{"compound": "GeS", "space_group": "I4/m", "method": "r²SCAN+rVV10", "m_e* (∥ ab) [mₑ]": 0.75, "electron effective mass along the c axis [mₑ]": 0.44}
{"compound": "KGe₃As₃", "space_group": "Pnma", "method": "r²SCAN+rVV10", "electron effective mass along [010] [mₑ]": 0.16, "electron m* (∥ a) [mₑ]": 0.99, "electron effective mass along the c axis [mₑ]": 1.2}
{"compound": "CsSmMo2O8", "space_group": "P-3m1", "method": "DFT-r2SCAN", "m_e* (∥ ab) [mₑ]": 1.1, "electron effective mass along the c axis [mₑ]": 4.9}
{"compound": "ordered BeTe₀.₇₅Se₀.₂₅", "space_group": "P-4m2", "method": "DFT-r2SCAN", "m_e* (∥ ab) [mₑ]": 0.29, "electron effective mass along the c axis [mₑ]": 1.3}
{"compound": "AgGaGeSe₄", "space_group": "I-4", "method": "r²SCAN+rVV10", "m_e* (∥ ab) [mₑ]": 0.20, "electron effective mass along the c axis [mₑ]": 0.37}
{"compound": "KNa₂TaO₄", "space_group": "I-42m", "method": "DFT-r2SCAN", "m_e* (∥ ab) [mₑ]": 0.58, "electron effective mass along the c axis [mₑ]": 0.64}
{"compound": "NiVF6", "space_group": "P-1", "method": "r²SCAN+U", "m_e* (6° from [100]) [mₑ]": 18, "effective electron mass at 8° to the [1−1−1] direction [mₑ]": 49}
{"compound": "Cs₃SiF₇", "space_group": "P4/mbm", "method": "DFT-r2SCAN", "m_e* (∥ ab) [mₑ]": 0.45, "electron effective mass along the c axis [mₑ]": 0.48}